Calculated properties

r²SCAN+rVV10 predicts that the 119Sn Mössbauer parameters of SnTlCl3 (R-3, #148) has a Sn isomer shift relative to CaSnO3 or SnO2 of 3.69 mm/s, a quadrupolar splitting for Sn of 1.23 mm/s, an electric field gradient (EFG) Vzz at tin nuclei of -14.9 ×10²¹ V/m² and a tin electric field gradient (EFG) asymmetry parameter of 0.00. r2SCAN meta-GGA predicts that the 119Sn Mössbauer parameters of Sn2In3CuCa3 (P-62m, #189) has a Sn isomer shift relative to CaSnO3 or SnO2 of 2.01 mm/s, a quadrupolar splitting for Sn of 1.87 mm/s, an electric field gradient (EFG) Vzz at tin nuclei of -22.6 ×10²¹ V/m² and a tin electric field gradient (EFG) asymmetry parameter of 0.00. r2SCAN meta-GGA gives the 119Sn Mössbauer parameters of SnIrMg (F-43m, #216) a Sn isomer shift relative to CaSnO3 or SnO2 of 1.62 mm/s and a quadrupolar splitting for Sn of 0.00 mm/s. r2SCAN meta-GGA gives the 119Sn Mössbauer spectrum of MgRu2Sn (P4/mmm) a Sn isomer shift relative to CaSnO3 or SnO2 of 1.25 mm/s, a quadrupolar splitting for Sn of -0.61 mm/s, an electric field gradient (EFG) Vzz at tin nuclei of 7.40 ×10²¹ V/m² and a tin electric field gradient (EFG) asymmetry parameter of 0.00. r²SCAN+rVV10 gives the 119Sn Mössbauer parameters of SnSeS (P63mc, #186) a Sn isomer shift relative to CaSnO3 or SnO2 of 1.23 mm/s, a quadrupolar splitting for Sn of -0.06 mm/s, an electric field gradient (EFG) Vzz at tin nuclei of 0.68 ×10²¹ V/m² and a tin electric field gradient (EFG) asymmetry parameter of 0.00.